First-principles data

film of Pd₂₀Te₇ (11-20) [R-3] on BaSe₃ (100) [P-42₁m] by r2SCAN+rVV10 (remark: this method failed a lab check: work of separation) → work of separation (WoS) 1.15 J/m^2
film of GaF₃ (01-12) [R-3c] on K₂Pt (111) [Fm-3m] by r2SCAN+rVV10 → work of separation (WoS) 0.41 J/m^2, smallest cross-interface atomic separation 2.64 angstrom, potential step due to the interface dipole 3.08 eV
film of YB₁₂ (100) [Fm-3m] on Co (100) [Fm-3m] by r2SCAN+rVV10 → work of separation (WoS) 3.71 J/m^2, smallest cross-interface atomic separation 1.95 angstrom, contact potential difference Φ(YB₁₂) − Φ(Co) 0.539 eV
R-3 MgPdF6(0001) on R-3 CaPtF6(01-12) by r2SCAN+rVV10 → work of separation (WoS) 0.292 J/m^2, smallest cross-interface atomic separation 2.01 angstrom, potential step due to the interface dipole 0.296 eV
film of Dy₂O₃ (110) [Ia-3] on Rb₂PtC₂ (10-10) [P-3m1] by r2SCAN+rVV10 → work of separation (WoS) 0.82 J/m^2, smallest cross-interface atomic separation 2.52 angstrom, potential step due to the interface dipole 1.80 eV
R-3c Ga2O3(10-11) on I4/mmm Na2HgO2(001) by r2SCAN+rVV10 → work of separation (WoS) 0.68 J/m^2, smallest cross-interface atomic separation 1.92 angstrom, potential step due to the interface dipole 2.21 eV
film of NdS (100) [Fm-3m] on TiAl₃ (001) [I4/mmm] by r2SCAN+rVV10 → work of separation (WoS) 1.47 J/m^2, smallest cross-interface atomic separation 2.54 angstrom, contact potential difference Φ(NdS) − Φ(TiAl₃) -1.95 eV
AgMg (110) on top of ζ-Fe2N-structured Mo₂C (111) by r2SCAN+rVV10 → interfacial cleavage energy 2.34 J/m^2, interfacial work of adhesion (bounded above by 2γ of the metal) 2.18 J/m^2, wetting angle 0 °, separation between the metal and substrate slabs 1.83 angstrom
RuAl (110) on top of rock salt-structured HfC (001) by r2SCAN+rVV10 → interfacial cleavage energy 2.98 J/m^2, interfacial work of adhesion (bounded above by 2γ of the metal) 2.98 J/m^2, wetting angle 84 °, separation between the metal and substrate slabs 1.71 angstrom
V (110) on top of ZrO₂ (−111) (baddeleyite type) by r2SCAN+rVV10 (remark: this method failed a lab check: a work of adhesion's change between two substrates) → interfacial cleavage energy 2.62 J/m^2, interfacial work of adhesion (bounded above by 2γ of the metal) 2.62 J/m^2, wetting angle 96 °
film of ZrTe₂ (0001) [P-3m1] on PdCoO₂ (01-12) [R-3m] by r2SCAN+rVV10 → work of separation (WoS) 0.53 J/m^2, smallest cross-interface atomic separation 2.72 angstrom, contact potential difference Φ(ZrTe₂) − Φ(PdCoO₂) -0.07 eV
film of ZrGe₂ (021) [Cmcm] on ZnSiO₃ (010) [C2/c] by r2SCAN+rVV10 (remark: this method failed a lab check: work of separation) → work of separation (WoS) 0.85 J/m^2
F-43m GaSb(110) on P21/c As2Se3(010) by r2SCAN+rVV10 → work of separation (WoS) 0.36 J/m^2, smallest cross-interface atomic separation 2.66 angstrom, potential step due to the interface dipole 0.05 eV
film of Ti₃Al (10-10) [P6₃/mmc] on IrSi (011) [Pnma] by r2SCAN+rVV10 → work of separation (WoS) 4.14 J/m^2, smallest cross-interface atomic separation 2.37 angstrom, contact potential difference Φ(Ti₃Al) − Φ(IrSi) -1.43 eV
Re(0001) on Sn-ended Zr2SnC(0001) (211 MAX structure) by r2SCAN+rVV10 → interfacial cleavage energy 3.50 J/m^2, interfacial work of adhesion (bounded above by 2γ of the metal) 3.50 J/m^2, wetting angle 84.8 °, separation between the metal and substrate slabs 2.36 angstrom
film of Ti₂GaN (0001) [P6₃/mmc] on Fe (111) [Im-3m] by r2SCAN+rVV10 → work of separation (WoS) 4.28 J/m^2, smallest cross-interface atomic separation 2.24 angstrom, contact potential difference Φ(Ti₂GaN) − Φ(Fe) 1.05 eV